RbAuPuSe3 in Cmcm | r²SCAN+rVV10 | largest spin moment within a sphere 4.32 μB
Ba2HfVO6 in I4/mmm | r²SCAN+U | largest spin moment within a sphere 0.79 μB
BaSr2IrO6 in P2_1/c | r²SCAN | largest spin moment within a sphere 1.19 μB | best other order less best altermagnet -6.5 meV per magnetic atom
Cr2Pt9Ag in P4/mmm | r²SCAN | largest spin moment within a sphere 3.17 μB
Ba2CrUS6 in C2/m | r²SCAN | largest spin moment within a sphere 2.67 μB
BaCr2O4 in Pmmn | r²SCAN+U | largest spin moment within a sphere 2.42 μB | mean spin splitting in the top 1 eV of filled states 0.003 eV | mean spin splitting in the bottom 1 eV of empty states 0.010 eV
MgCoP in Pnma | r²SCAN | largest spin moment within a sphere 0.53 μB | mean spin splitting in the top 1 eV of filled states 0.060 eV | mean spin splitting in the bottom 1 eV of empty states 0.053 eV | largest spin polarisation of a current 5 % | best other order less best altermagnet 3.0 meV per magnetic atom
CaVP2O7 in P-1 | r²SCAN+U | largest spin moment within a sphere 2.31 μB
NaNpN2 in C2/m | r²SCAN | largest spin moment within a sphere 1.69 μB
YFeW2O8 in P-1 | r²SCAN+U | largest spin moment within a sphere 3.34 μB
W2FeB2 in Immm | r²SCAN | largest spin moment within a sphere 1.61 μB
Mn2NiZn in P4mm | r²SCAN | largest spin moment within a sphere 3.67 μB
Gd2H2IBr3 in P3m1 | r²SCAN+rVV10 | largest spin moment within a sphere 6.87 μB
La2CoN in Immm | r²SCAN+rVV10 | largest spin moment within a sphere 1.39 μB
Y2CoNi2 in Immm | r²SCAN | largest spin moment within a sphere 1.86 μB
Y3Fe2Si3 in Cmcm | r²SCAN | largest spin moment within a sphere 2.36 μB | best other order less best altermagnet -55 meV per magnetic atom
RbCe2CuS4 in Cmcm | r²SCAN+rVV10 | largest spin moment within a sphere 0.99 μB | best other order less best altermagnet -0.6 meV per magnetic atom
NiFe(PO4)2 in P2_1/m | r²SCAN+U | largest spin moment within a sphere 3.98 μB